Computed values

[r2SCAN meta-GGA] Zr4C2S (R-3m): magnetic moment = 0.3 μB per formula unit
[r2SCAN meta-GGA] ZrNb2N (P4/nmm): total magnetic moment = 0.00 μB per formula unit
[r²SCANh] TiAuGa (F-43m): total magnetization per formula unit = 0.00 μ_B
[r2SCAN meta-GGA] LaRh2Zn4 (P42/mnm): magnetic moment = 0.00 μB/formula unit